First-principles data

* strontium silver germanide SrAg2Ge2 in I4/mmm: DFT-PBEsol unit cell volume 208.5 Å³, number of atoms in the cell 10
* Ho3Fe6Al2 in Im-3m: DFT-PBE unit cell volume (Z = 4) 722.0 Å³
* Cu2SnTe3 in Imm2: DFT-r2SCAN unit cell volume 344.4 Å³, number of atoms in the cell 12
* MgCu2 in I4/mmm: vdW-DF-C09 unit cell volume 81.99 Å³, number of formula units Z 2
* AsRhSb in P21/c: DFT-r2SCAN cell volume (12 atoms) 237.0 Å³, volume per atom 19.75 Å³
* thorium ruthenium phosphide ThRu2P2 in Pnma: r2SCAN+rVV10 conventional cell volume 326.2 Å³, number of atoms in the cell 20
* radium thallium tantalum oxide Ra2TlTaO6 in Fm-3m: DFT-HSE06 cell volume V 611.3 Å³, number of formula units Z 4, volume per atom 15.28 Å³
* ordered Cd0.4Zn0.6S0.8Se0.2 in Imm2: PET-OMat-S (machine-learned potential) unit cell volume 462.2 Å³, number of atoms in the cell 20
* LiTl2Pu3O12 in R-3m: DFT-r2SCAN volume of the unit cell (hexagonal axes, 54 atoms) 893.2 Å³, volume per atom 16.54 Å³
* Mo5W3 in Cmmm: DFT-r2SCAN unit cell volume (16 atoms) 251.8 Å³
* scandium hafnium nitride Sc3HfN4 in Cmmm: DFT-r2SCAN unit-cell volume (Z = 2) 183.0 Å³
* bcc Pb: DFT-PBE cell volume (2 atoms) 65.88 Å³
* barium yttrium silver selenide BaYAgSe3 in Cmcm: DFT-PBEsol volume of the conventional unit cell (Z = 4) 621.9 Å³, volume per atom 25.91 Å³
* C4Hf4NZr4 in C2/m: DFT-HSE06 volume of the conventional unit cell (Z = 2) 398.4 Å³
* Cd6HgSeTe6 in R3m: DFT-r2SCAN volume of the unit cell (hexagonal axes, 42 atoms) 1445 Å³
* ordered Mg0.5Zn0.5O in Cm: DFT-HSE06 unit cell volume (24 atoms) 284.9 Å³, volume per atom 11.87 Å³
* stannite Ag2S4SnZn: DFT-PBE unit cell volume 376.6 Å³, number of atoms in the cell 16
* barium iron oxide Ba3FeO5 in Pnma: r2SCAN+U cell volume V (Z = 4) 632.2 Å³, volume per atom 17.56 Å³
* Ca5Mn5O24Sr3Ti3 in P1: r2SCAN+U unit cell volume 437.2 Å³, number of atoms in the cell 40
* HfCo6Ge4Si2 in P-6m2: DFT-PBEsol volume of the unit cell (13 atoms) 160.3 Å³
* orthorhombic CMo2: vdW-DF-cx cell volume V 147.4 Å³, number of formula units Z 4
* AsRuS in Fdd2: DFT-r2SCAN cell volume V (Z = 16) 781.0 Å³
* CGe2Si7Sn2 in Cm: GFN1-xTB (tight binding) unit cell volume 514.3 Å³, number of formula units Z 2
* Kr in Fm-3m: r2SCAN+D3(BJ) unit cell volume (4 atoms) 185.2 Å³